Calculated properties

crystal & symmetry & system & theory & surface energy per unit area [J/m2] \\
\hline
monoclinic La$_{2}$IrAgZn (10$\bar{1}$) surface & P2$_{1}$/m & top layer LaAg, then La & DFT (r2SCAN) & 0.7 \\